Computed values

hexagonal KBaScSiO$_{5}$ [P6$_{3}$/mmc, no. 194], ion: H, by: interstitial, directions: 1
functional: a search for hops corrected in HSE06 (with a learned potential, which alone relaxed some or all structures)
migration barrier for interstitial H along the easiest path, by HSE06: 0.43 eV